Simulation summary

Formula, Theory, Remark, Result
"a-SiYON (29.2 at.% Si, 10.8 at.% Y, 31.2 at.% O and 28.8 at.% N)", r2SCAN+rVV10, a learned potential made the glass, mean Born charge of N -2.40 e; mean Born charge of O -2.08 e; mean Born charge of Si 3.23 e; mean Born charge of Y 3.69 e
amorphous zirconium lanthanum oxide (La/(Zr+La) = 0.38), r2SCAN+rVV10, a learned potential made the glass, mean Born charge of La 4.23 e; mean Born charge of O -2.58 e; mean Born charge of Zr 4.95 e
amorphous Si92Ti8 oxide, r2SCAN+rVV10, a learned potential made the glass, mean Born charge of O -1.65 e; mean Born charge of Si 3.28 e; mean Born charge of Ti 3.58 e
amorphous tantalum lanthanum oxide (La/(Ta+La) = 0.38), r2SCAN+rVV10, a learned potential made the glass, mean Born charge of La 4.36 e; mean Born charge of O -2.46 e; mean Born charge of Ta 5.74 e
a-SiSe3, r2SCAN+rVV10, a learned potential made the glass, mean Born charge of Se -0.74 e; mean Born charge of Si 2.22 e
"a-SiYMgON (32.1 at.% Si, 5.6 at.% Y, 2.4 at.% Mg, 30 at.% O and 30 at.% N)", r2SCAN+rVV10, a learned potential made the glass, mean Born charge of Mg 2.09 e; mean Born charge of N -2.29 e; mean Born charge of O -1.98 e; mean Born charge of Si 3.20 e; mean Born charge of Y 3.66 e
"amorphous silicon potassium boron oxide (K/(Si+K+B) = 0.3, B/(Si+K+B) = 0.16)", r2SCAN+rVV10, a learned potential made the glass, mean Born charge of B 2.06 e; mean Born charge of K 1.17 e; mean Born charge of O -1.57 e; mean Born charge of Si 3.02 e